r2SCAN run on MgCu4Si2 in R-3m finished: N(E_F) = 0.31 per eV per atom
r2SCAN run on K2SnF6 in P-31m finished: static dielectric constant κ = 4.7
r2SCAN+rVV10 run on BaLa2Sb2 in P4/mbm finished: mean Bader effective charge Q_B of Ba = 0.78 e, mean Bader effective charge Q_B of La = 1.32 e, mean Bader effective charge Q_B of Sb = -1.71 e
r2SCAN run on K2CdZnF6 in Fm-3m finished: electric field gradient V_zz at K = 0.00 ×10²¹ V/m², electric field gradient V_zz at Cd = 0.00 ×10²¹ V/m², electric field gradient V_zz at Zn = 0.00 ×10²¹ V/m², electric field gradient V_zz at F = 8.30 ×10²¹ V/m², F-site field-gradient asymmetry parameter = 0.00
r2SCAN+rVV10 run on MgCdTe2 in Cm, antimony substituting for cadmium (site 1 of 2), on 1 of 12 sublattice sites (remark: doubtful: it includes the strain energy of another functional's geometry) finished: substitution energy E_sub = 2.47 eV
r2SCAN run on Cu2CdSnS4 in Pmn21 finished: rigidity modulus = 25.4 GPa, E = 68.2 GPa, ν = 0.34, calculated density = 4.76 g/cm³, hydrostatic bulk modulus = 70.8 GPa, universal anisotropic index = 0.30; vs observed: Cu2CdSnS4 (tetragonal, I-42m): density = 4.77 g/cm³ (X-ray density)
r2SCAN run on Cs3YAc2O6 in C2/m finished: electric field gradient V_zz at Y = 6.90 ×10²¹ V/m², Y-site field-gradient asymmetry parameter = 0.06, electric field gradient V_zz at Ac = 52.4 ×10²¹ V/m², Ac-site field-gradient asymmetry parameter = 0.02
r2SCAN with HSE06 band edges run on Ca3MgO4 in Cmmm, lithium substituting for calcium, on the 2a site, fractional coordinates 0, 0, 0 finished: no. of unpaired electrons for defect charge +1 = 0.00, no. of unpaired electrons for defect charge 0 = 1, no. of unpaired electrons for defect charge -1 = 0.00